Computed values

* RbPaS2 (R-3m): r2SCAN+rVV10 magnetization M 0.00 μ_B/atom